First-principles data

compound & symmetry & functional & remark & mixing energy relative to Ni3AuC and Ni3AgC in the Pm-3m structure [meV per atom] \\
\hline
trigonal Ni9AgAu2C3 & P-3m1 & DFT-r2SCAN & doubtful & -0.818 \\